First-principles data

r2SCAN+rVV10 with HSE06 band edges predicts that a bilayer with LaOCl on top of GeI$_2$ has an electron barrier from the lower sheet into the upper of 1.43 eV.

r2SCAN gives YAlSi (No. 63) a plasma energy of 4.3 eV, a root mean square Fermi speed of 0.71 ×10⁶ m/s, a coupling weighted logarithmic mean phonon energy of 24 meV, a coupling weighted root mean square phonon energy of 28 meV, a lambda times mean square phonon energy of 200 meV² and a phonon energy below which half of lambda lies of 27 meV.

r2SCAN predicts that SrZnOTe (No. 36) has a quadrupole coupling size (Zn) of 23.7 MHz, a highest NQR line (Zn) of 7.08 MHz, a field gradient Vzz (O) of 8.12 ×10²¹ V/m², a field gradient's asymmetry (O) of 0.40, a quadrupole coupling size (O) of 5.03 MHz and a highest NQR line (O) of 1.46 MHz.

mBEEF predicts that RhIn$_2$ (110) (No. 225) (slab thickness = 11.1 Å) has a work function of 4.4 eV.

HSE06 predicts that HfCdMg2 (P4/mmm) has a lowest optical phonon at the zone centre (negative if imaginary) of 106.7 cm⁻¹.

r2SCAN gives La2NiRhSn4 (Amm2) a mean interband ε2 from 800 to 2500 nm of 23.

r2SCAN predicts that HfTiCAs (No. 164) has a mean interband ε2 from 800 to 2500 nm of 14.

r2SCAN predicts that Ga$_2$S$_3$ (No. 44) has an elastic constant (C11) of 117 GPa, an elastic constant (C12) of 3.5 GPa, an elastic constant (C13) of 20.8 GPa, an elastic constant (C22) of 79.5 GPa, an elastic constant (C23) of 22.5 GPa and an elastic constant (C33) of 49.5 GPa.

r2SCAN predicts that DyMn$_{12}$ (No. 119) has a states at the Fermi level per eV per atom of its element (Dy 5d) of 0.53 and a states at the Fermi level per eV per atom of its element (Mn 3d) of 0.27.

r2SCAN gives Ca2Cu2Ge (C2/c) a quadrupole coupling size (Cu) of 47.7 MHz, a highest NQR line (Cu) of 23.9 MHz, a field gradient Vzz (Ge) of -2.34 ×10²¹ V/m², a field gradient's asymmetry (Ge) of 0.24, a quadrupole coupling size (Ge) of 11.1 MHz and a highest NQR line (Ge) of 1.84 MHz.

r2SCAN gives Ca3RhZn2 (Pnma) an electrons per atom (filled shells, Rh 4d) of 9.0, a band centre from the Fermi level (filled shells, Rh 4d) of -2.16 eV, an electrons per atom (filled shells, Zn 3d) of 10 and a band centre from the Fermi level (filled shells, Zn 3d) of -7.34 eV.

r2SCAN with HSE06 band edges gives Pb$_{\mathrm{Bi}}$ in BiZn$_2$VO$_6$ (No. 2) (at the defect's most favorable μ limit) a formation energy with Fermi level at valence band top (charge 0) of 1.44 eV and a formation energy with Fermi level at valence band top (charge -1) of 2.84 eV.

r2SCAN with HSE06 band edges gives V$_3$Si/GaAs (110) (remark: this method failed a lab check: a barrier's change between two contacts on one III–V crystal; this method failed a lab check: a barrier's change between two nitrides or other such compounds on Si or Ge) an electron barrier of 0.65 eV and a hole barrier of 0.58 eV.

r2SCAN predicts that BaTb$_2$PdO$_5$ (No. 127) (remark: 4f levels left out) has a calculated least direct gap of 2.65 eV.

r2SCAN predicts that LaZnGa6 (P4/mmm) has a field gradient Vzz (La) of -1.53 ×10²¹ V/m², a field gradient's asymmetry (La) of 0.00, a quadrupole coupling size (La) of 7.63 MHz, a highest NQR line (La) of 1.63 MHz, a field gradient Vzz (Zn) of -0.22 ×10²¹ V/m² and a field gradient's asymmetry (Zn) of 0.00.

HSE06 gives NaEu(C$_2$O$_4$)(SO$_3$)·3H$_2$O (No. 2) an electronic permittivity of 2.55, a refractive index of 1.60, a birefringence of 0.065, a reflectance below the gap of 0.053 and an electronic polarisability of 18.0 Å³ per formula unit.